First-principles data

KCaSb [P6_3/mmc, #194] / r2SCAN / lowest ω_opt(Γ) (< 0 if imaginary) 77.73 cm^-1 / κ_l,avg (300 K) 1.672 W/(m·K) / lattice thermal conductivity perpendicular to the c axis at 300 K 1.815 W/(m·K) / lattice thermal conductivity parallel to c (300 K) 1.387 W/(m·K) / orientation-averaged phonon thermal conductivity at 300 K for isotopically pure material 1.681 W/(m·K)
Mg0.357Zn0.643V2O6 [C2/m], random alloy / r2SCAN / average volume per atom 11.2 A^3/atom
Zr2NiPt [P2_1/m, #11] / r2SCAN / elastic stiffness constant C44 80.6 GPa / elastic stiffness constant C55 31.1 GPa / elastic stiffness constant C66 85.5 GPa / elastic stiffness constant C15 25.1 GPa / elastic stiffness constant C25 -7.6 GPa / elastic stiffness constant C35 -11.8 GPa
CoZn7 [Fm-3m, #225] / r2SCAN / unscreened Drude plasma energy 6.58 eV / lowest plasmon energy ħω_pl 12.86 eV / Q_LSP (−ε′/ε″) at 633 nm 0.20 / solar energy absorption of an opaque layer 31 % / luminous transmittance T_lum for a 10 nm thin film 12 % / mean imaginary dielectric constant ε₂ due to interband transitions at wavelengths of 800 to 2500 nm 35
B2PAs [I-42d], -4.5% uniaxial strain along [110] / PBEsol / calculated smallest valence-to-conduction band gap at the same k-point 0.647 eV
WB2 on CdTe(110) / r2SCAN / interfacial energy 1.92 J/m2
ZrTi2In5 [I4/mmm], neutral Zr-on-In antisite (next to 6 In, 4 Ti and 2 Zr), 32-atom cell / HSE06 / density of electronic states g(E) within roughly 0.4 eV on either side of the Fermi level 0.455 states/eV per atom
CsAgF3 [I4/mcm, #140], temperature: 300 K / r2SCAN / κ_L along a 1.2 W/(m·K) / LTC along the b-axis 1.2 W/(m·K) / LTC along the c-axis 2.5 W/(m·K)
Nb2PtAl [P4/mmm] / r2SCAN / electronic density of states at the Fermi level N(E_F) 0.67 per eV per atom
ErCoO3 [Pnma] / GW (G0W0 from r²SCAN) (remark: 4f levels left out) / calculated band gap E_g 1.69 eV
(001) Ga4SiO8 surface [C2/m, #12], 7.5-Å-thick slab / PBEsol / calculated band gap E_g 1.07 eV
In2Ga2P3Bi [R3m, #160] / PBEsol / compression modulus 61 GPa
Ta6W5Ge [Immm] / r2SCAN / shortest Ta–W bond length 2.77 angstrom / shortest Ta–Ge bond length 2.81 angstrom
monoclinic calcium orthovanadate (100)/trigonal silica(10-10) interface / r²SCAN+rVV10 / shortest interfacial contact distance 1.62 angstrom
AgCu2TaS4 [P-42m, #111] / r2SCAN (remark: signs depend on the cell's orientation) / second-order nonlinear coefficient d14 -4.14 pm/V
La2Ag2O5 [C2/m], at 8 GPa / HSE12s / calculated band gap E_g 0.00 eV
Be3Mn4Ge3O12Se [P-43n] / r²SCAN+U / largest spin magnetic moment in an atom-centered sphere 4.10 μB / mean spin splitting ⟨ΔE_s⟩ of the filled bands (topmost 1 eV) 0.001 eV / average spin splitting in the lowest 1 eV of unoccupied states 0.00 eV
Mg2TiAl [F222, #22] / HSE06 / calculated band gap E_g 0.00 eV
Au5ZnSb [P4/mmm, #123] / r2SCAN / CIELAB lightness L* 88 / color coordinate a* 0.00 / yellowness (b*) 5 / metric chroma C*_ab 5
Sc2Fe2CoAl [C2/m] / PBEsol / d_min(Co–first shell) 2.451 angstrom / longest Co bond length in the first coordination shell 2.469 angstrom
MgCuSi2As4 [I-4, #82] / r2SCAN / unscreened Drude plasma energy 2.54 eV / lowest plasmon energy ħω_pl 16.72 eV / solar energy absorption of an opaque layer 67 % / luminous transmittance T_lum for a 10 nm thin film 60 % / hyperbolic window width 0.00 eV / mean imaginary dielectric constant ε₂ due to interband transitions at wavelengths of 800 to 2500 nm 7.4
MoSi2-type Ti2Zn / r2SCAN / average volume per atom 16.1 A^3/atom
P-6m2 MoP(0001) on P-62m Pd2Si(0001) / r²SCAN+rVV10 / W_sep 4.40 J/m2 / shortest interfacial contact distance 2.71 angstrom / ΔΦ (MoP relative to Pd2Si) -0.30 eV
ZnMnSi2O6 [C2/c, #15] / r2SCAN / modulus of rigidity (G) 47 GPa / elastic modulus 120 GPa
PBiO5 [C2/c] / PET-OMat-S (machine-learned potential) / lowest ω_opt(Γ) (< 0 if imaginary) 78.69 cm^-1
BaMgSiSe4 [P2_1/m, #11] / r²SCAN+rVV10 / electron effective mass m_e* at 14° from the (001) normal 0.38 m₀ / m_e* along b 0.50 m₀ / effective mass of electrons at an angle of 14° to the crystallographic a axis 1.2 m₀
SrCa3Ti4O12 [Pm, #6] / r2SCAN / hole effective mass at 4° from [101] 2.1 m₀ / hole effective mass along [010] 2.7 m₀ / hole effective mass at 4° from [10−1] 18 m₀
(103) Ba2SmCu3O6 surface [P4/mmm, #123], O-terminated, with O and O beneath / r2SCAN (remark: 4f moments left out) / sphere-integrated magnetic moment of the topmost copper atoms 0.35 μB
hexagonal aluminum nitride (11-20)/cubic palladium(111) interface / r²SCAN+rVV10 (remark: this method missed its lab check) / high-frequency relative permittivity ε_∞ of the film normal to the interface 4.20
ZrGe [Cmcm], on the lattice of ZrSi / LDA / lowest ω_opt(Γ) (< 0 if imaginary) 112.3 cm^-1
cubic sodium chloride (100)/tetragonal lanthanum oxybromide (001) interface / r²SCAN+rVV10 / W_sep 0.163 J/m2 / shortest interfacial contact distance 3.28 angstrom / dipole-induced potential shift at the interface 0.0909 eV
ZnAlAsSe [R3m, #160], Se vacancy, under the most favorable growth conditions for the defect / r²SCAN with HSE06 band edges (remark: further charges may be stable) / ΔE_f(q = +2) with the Fermi energy at the VBM 0.38 eV / ΔE_f(q = +1) with the Fermi energy at the VBM 1.54 eV / ΔE_f(q = 0) with the Fermi energy at the VBM 2.36 eV / ΔE_f(q = -1) with the Fermi energy at the VBM 4.34 eV / ΔE_f(q = -2) with the Fermi energy at the VBM 6.18 eV / ΔE_f(q = -3) with the Fermi energy at the VBM 9.28 eV